DFT results

At the hybrid DFT (HSE06) level, KPd2F6 in R-3 shows a unit cell volume (hexagonal axes) of 853.2 Å³, a number of formula units Z of 6 and a volume per atom of 15.80 Å³. At the GAM level, In2AlN2As in P3m1 shows a volume of the conventional unit cell of 222.6 Å³ and a number of formula units Z of 2. According to r2SCAN+rVV10, antiperovskite La3AlN in Pm-3m has a cell volume V (5 atoms) of 131.1 Å³. At the MACE-MPA-0+D3(BJ) (machine-learned potential) level, SrLaZnTaO₆ in F-43m, cubic shows a unit cell volume of 515.8 Å³ and a number of atoms in the cell of 40. According to DFT-PBEsol, Co₂NiSi₆ in P-3m1, trigonal has a volume of the unit cell (Z = 1) of 113.4 Å³ and a volume per atom of 12.60 Å³. At the DFT (r2SCAN) level, In₄AlPN₄ in Imm2, orthorhombic shows a unit cell volume (20 atoms) of 324.1 Å³ and a volume per atom of 16.20 Å³. According to DFT-PBEsol, Nb₇Ir in I4/mmm, tetragonal has a volume of the conventional unit cell of 270.9 Å³ and a number of atoms in the cell of 16. According to PET-OMat-S (machine-learned potential), Y₃Mn₃Zn₂N₂ in R-3m, rhombohedral has a conventional cell volume (hexagonal axes) of 998.2 Å³, a number of formula units Z of 6 and a volume per atom of 16.64 Å³. According to r2SCAN+rVV10, PbAu2SeS in P212121 has a volume of the conventional unit cell (Z = 4) of 491.2 Å³. According to DFT (r2SCAN), DyMo₄Tc₂Se₈ in P-1, triclinic has a volume of the unit cell of 304.2 Å³, a number of formula units Z of 1 and a volume per atom of 20.28 Å³. At the PET-MAD-S 1.6 (machine-learned potential) level, Hf₂N₂O in I4/mmm, tetragonal shows a unit cell volume (10 atoms) of 174.2 Å³. According to PET-MAD-S 1.6 (machine-learned potential), Zr2Mo3WN6 in Cm has a conventional cell volume of 260.6 Å³ and a number of formula units Z of 2.